Computed values

α-quartz O2Si (P3221, #154), phosphorus–gallium defect pair (P_Si–Ga_Si) | PBE0 | transition level above valence band (+1/0): 0.86 eV
CeRhSi3 (I4mm, #107) | r2SCAN | field gradient Vzz (Rh): -3.35 ×10²¹ V/m² | field gradient's asymmetry (Rh): 0.03
BeMg2Te4Zn (I-4, #82) | r2SCAN | density: 4.47 g/cm³ | energy above competing phases: 28 meV/atom | cohesive energy: 2.98 eV/atom
PbRb2Te6Th2 (C2/m, #12) | r2SCAN+rVV10 | rms displacement along one axis at 298 K (Rb): 0.162 Å | rms displacement along one axis at 298 K (Pb): 0.146 Å | rms displacement along one axis at 298 K (Th): 0.117 Å | rms displacement along one axis at 298 K (Te): 0.129 Å
IrO6ScY (P-31c, #163), T = 600 K | r2SCAN | frequency below which heat is carried (50%): 62 cm-1 | frequency below which heat is carried (90%): 153 cm-1
BaF4Ge (P4/nmm, #129) | r2SCAN+rVV10 | energy above hull: 81 meV/atom | cohesive energy: 4.90 eV/atom | density: 5.14 g/cm³
Ca5O6Sr (C2/m, #12), n-type conduction | r2SCAN+SOC | Seebeck coefficient at 600 K (doping 1e+18 per cm³): -619 μV/K | Seebeck coefficient at 600 K (doping 1e+19 per cm³): -422 μV/K | Seebeck coefficient at 600 K (doping 1e+20 per cm³): -230 μV/K | Seebeck coefficient at 600 K (doping 1e+21 per cm³): -76 μV/K
In3Sc5 (Cmmm, #65) | r2SCAN | net moment: 0.00 μB per atom
Hf2S6Ti (C2/m, #12), hafnium antisite on the titanium site (Hf_Ti), under the most favorable growth conditions for the defect | r2SCAN+rVV10 with HSE06 band edges (remark: Its formation energy is below zero at every Fermi level, so either the crystal takes up this defect in bulk, or a competing phase that would limit it isn't listed) | formation energy with Fermi level at valence band top (charge 0): -0.14 eV
stannite Cu2Se4SiZn | r2SCAN | calculated band gap: 0.80 eV [measured: Cu2Se4SiZn (wurtz-stannite, Pmn21): band gap = 2.2 eV (indirect, E parallel to c, extrapolated to 0 K)]
Ca2S5Sb2 (P21/c, #14) | r2SCAN+rVV10 | energy of formation: -1.28 eV per atom
I-42d CuGaS2 (110) on I4/mmm Rb2CaH4 (001) | r2SCAN+rVV10 | work of separation: 0.46 J/m² | shortest distance across: 1.58 Å | interface dipole: 1.55 eV
MoGeC2 (P3m1) | PBEsol | lowest optical phonon at the zone centre (negative if imaginary): 77.58 cm⁻¹
CdCu2O4 (I41/amd, #141) | r2SCAN+SOC (remark: The undoped crystal's own electrons and holes change the coefficient by 10 μV/K or more up to 10¹⁹ per cm³ at 600 K and up to 10²⁰ at 900 K, and the second set's often at heavier doping and lower temperature too. Those values, of which some even have their sign reversed, hang on the gap, and on giving electrons and holes the same relaxation time. r2SCAN usually makes a gap too narrow. HSE06 gives these bands a gap of 2.40 eV) | undoped Seebeck coefficient (a, 600 K): -508 μV/K | undoped Seebeck coefficient (a, 900 K): -374 μV/K | undoped Seebeck coefficient (c, 600 K): 825 μV/K | undoped Seebeck coefficient (c, 900 K): 614 μV/K
Cd3HgSe4 (P-43m, #215), (100) surface plane | r2SCAN+rVV10 | surface semilocal electron affinity: 5.06 eV | surface semilocal ionisation energy: 5.62 eV
PtInGe (P4/nmm) | r2SCAN | quadrupole coupling size (Ge): 2.97 MHz | highest NQR line (Ge): 0.495 MHz
θ-Al2O3 (C2/m), Mg on Al's site next to a vacancy of Al | PBE0 (remark: Mg_Al–v_Al can rearrange into a lower defect) | binding energy (positive if they attract) (Mg_Al(-1) + v_Al(0) → Mg_Al–v_Al(-1)): -0.04 eV | binding energy (positive if they attract) (Mg_Al(-1) + v_Al(-1) → Mg_Al–v_Al(-2)): -0.28 eV
CsAlSe2 (Immm), at 8 GPa | HSE06 | onset of strong absorption (10 per μm): 4.651 eV | reflectance at 589 nm: 15.35 % | refractive index at 589 nm: 2.288 | extinction coefficient at 589 nm: 0.000 | refractive index at 193 nm: 2.914 | extinction coefficient at 193 nm: 1.183
AlAs4In4P (Imm2, #44) | PET-OMAD-S (machine-learned potential) | shear modulus (Hill average): 26.98 GPa | Young's modulus (Hill average): 70.04 GPa | Poisson's ratio (Hill average): 0.298 | Vickers hardness (empirical estimate): 4.074 GPa | longitudinal speed of sound in a polycrystal: 4.276 km/s | transverse speed of sound in a polycrystal: 2.294 km/s
Ti5Co3Al2 (P4/mmm) | PET-OMat-S (machine-learned potential) | shear modulus (Hill average): 51.34 GPa | Young's modulus (Hill average): 136.3 GPa | elastic constant C11: 188.9 GPa | elastic constant C12: 92.17 GPa | elastic constant C13: 112.7 GPa | elastic constant C33: 168.9 GPa
H3NO4 (Pna21, #33) | BSE on r2SCAN | linear dichroism of the N K edge: 16.11 Mb | depth of the N K edge's first peak under the conduction band by the Bethe-Salpeter equation: 7.1 eV
Bi6TiV2O16 (C2) | HSE06 | calculated band gap: 3.47 eV
CdZr2 (I4/mmm, #139) | r2SCAN | plasma energy: 4.2 eV | root mean square Fermi speed: 0.41 ×10⁶ m/s | coupling weighted logarithmic mean phonon energy: 13 meV | coupling weighted root mean square phonon energy: 16 meV | lambda times mean square phonon energy: 170 meV² | phonon energy below which half of lambda lies: 15 meV
Eu3Rh4Pb13 (Pm-3n) | HSE06 | calculated band gap: 0.00 eV